Simulation summary

When rhombohedral CsMoBr₄ (#160) is calculated with Boltzmann equation in r2SCAN (remark: without scattering by spins), the ratio of the best direction's lattice thermal conductivity to the worst's at 300 K by the Boltzmann equation in r2SCAN is 1.70, the lattice thermal conductivity in its worst direction at 300 K by the Boltzmann equation in r2SCAN is 0.19 W/(m K) and the mean lattice thermal conductivity at 300 K by the Boltzmann equation in r2SCAN is 0.24 W/(m K).